Calculated properties

At the DFT (r2SCAN) level, Hf5Rh6In [Immm, orthorhombic] shows an absorptive part of the interband relative permittivity at 0.5 eV of 92, an absorptive part of the interband relative permittivity at 0.75 eV of 43, an absorptive part of the interband relative permittivity at 1 eV of 26, an absorptive part of the interband relative permittivity at 1.25 eV of 20, an absorptive part of the interband relative permittivity at 1.5 eV of 16 and an absorptive part of the interband relative permittivity at 2 eV of 14.